Computed values

alpha-SrCN2 [No. 62], temperature: 300 K
functional: r2SCAN
percentage ratio of third-order to harmonic forces under classical thermal sampling: 16

hexagonal ZnWN2 [No. 186], temperature: 300 K
functional: r2SCAN
percentage ratio of third-order to harmonic forces under classical thermal sampling: 11
% of heat-carrying phonon scattering from 4ph processes: 10
Wigner coherence term as a percentage of total κL: 0.00